Simulation summary

* NaLa5Se8 (I-4, No. 82): r²SCAN+rVV10 EFG tensor eigenvalue V_zz for Na 0.55 ×10²¹ V/m², Na-site field-gradient asymmetry parameter 0.00, Na quadrupolar coupling constant C_Q (absolute value) 1.40 MHz, max. NQR freq. (Na) 0.698 MHz
* w-AlN, nearest-neighbor Ga_Al–Y_Al pair: DFT-HSE06 (remark: at or just beyond a band edge in HSE06) (0/-1) defect level above the top of the valence band 5.85 eV, (0/-1) defect level below the bottom of the conduction band -0.25 eV
* TiSi2O6 (C2/c, No. 15): DFT-r2SCAN calculated change in the smallest direct energy gap per unit volumetric strain -1.95 eV, bulk modulus of elasticity 114 GPa
* Ta4NbTiC3 (P3m1, No. 156): r²SCAN+SOC volume 13.7 A^3/atom
* La3AgGeS7 (P63): DFT-HSE06 electronic part of the relative permittivity (ε_el) 6.31, RI 2.51, birefringence 0.006, reflectance in the transparent region below the gap 0.185, electronic polarizability volume 42.8 Å³ per formula unit
* CaGe4O9 (C2, No. 5), (010) plane strained biaxially by +0.5%: DFT-r2SCAN volume 12.2 A^3/atom
* B2 PdBe (Pm-3m): DFT-r2SCAN ρ(300 K) for 8 nm × 8 nm wire (r2SCAN, SOC-corrected where applicable) 24.2 μΩ cm, τ_Drude (300 K, r2SCAN, SOC-corrected where applicable) 9.1 fs, ρ_ph(77 K) from Ziman's formula (r2SCAN, with any SOC correction) 1.27 μΩ cm, Drude plasma frequency from r2SCAN, SOC-corrected where applicable 7.29 eV, (1/ρ)(dρ/dT) of the phonon-limited resistivity at 300 K in r2SCAN with any SOC correction 0.405 % per K, resistivity anisotropy ρ_max/ρ_min (r2SCAN, with any spin-orbit correction) 1.00
* C10H17NO6 (P21): r²SCAN+rVV10 nearest-neighbour H–O distance 0.98 Å, nearest-neighbour H–N distance 1.02 Å, nearest-neighbour C–H distance 1.09 Å, nearest-neighbour C–O distance 1.24 Å
* La5Ge2Si (I4/mcm): DFT-r2SCAN EFG tensor eigenvalue V_zz for Ge 9.86 ×10²¹ V/m², Ge-site field-gradient asymmetry parameter 0.44, Ge quadrupolar coupling constant C_Q (absolute value) 46.7 MHz, max. NQR freq. (Ge) 7.66 MHz, Si-site field-gradient asymmetry parameter 0.00
* LaAlO3 (Imma, No. 74): DFT-PBEsol formation energy per atom -3.45 eV/atom; vs observed: La2Al2O6 (R-3c): formation enthalpy = -3588 kJ/mol, or -3.7185 eV/atom (298 K)
* BaPuO3 (Pm-3m, No. 221): DFT-HSE06 calculated E_g (direct) 3.69 eV
* ordered Sn0.75Ge0.25Te (Fmmm, No. 69): WC (remark: doubtful: it includes the strain energy of another functional's geometry) relative energy vs. P2/c ordering 5.708 meV atom⁻¹
* scheelite SrWO4 (I41/a), Hf substituting for W, 25% Hf: DD-r²SCANH (remark: doubtful: the cells may differ in a second way, such as a distortion that only some of them made, so their differences needn't come from the stated change) calculated largest energy gap near the Fermi level 3.718 eV, calculated occupied-unoccupied gap 3.718 eV, largest local spin magnetic moment μ_spin 0.851 μB
* Fr2RbAsCl6 (Fm-3m): DFT-HSE06 calculated band gap 4.29 eV
* FeNi2Pd5 (Pbam, No. 55): DFT-r2SCAN Fe local moment 3.48 μB, Ni local moment 0.97 μB
* BaCr(AsO4)2 (C2/m): r²SCAN+U shifted to the HSE06 gap long-wavelength refractive index 1.93, electronic part of the relative permittivity (ε_el) 3.73, refractive index at 589 nm 2.04, zero-frequency electronic birefringence Δn(0) 0.179, Δn at 589 nm 0.314, photon energy hν at the 1 per micron onset of direct absorption 2.75 eV